Q: What does r2SCAN give for Sc4NiB6 [Cmmm]?
A: The cell volume V is 243.8 Å³ and the number of formula units Z is 2.

Q: What does PBE give for Na6BiSb [P-6m2]?
A: The cell volume V (8 atoms) is 245.9 Å³ and the volume per atom is 30.74 Å³.

Q: What does r2SCAN give for MgRhGe [P4/nmm]?
A: The cell volume V is 102.2 Å³ and the number of atoms in the cell is 6.

Q: What does r2SCAN give for RuGa2 [Fddd]?
A: The cell volume V (24 atoms) is 336.2 Å³.